DFT results

RaZn3Se4 in P3121, (10-10) surface; r2SCAN+rVV10 (remark: about 0.4 eV more on a face of like energy); surface ionization potential (semilocal DFT): 5.50 eV; surface semilocal EA: 3.86 eV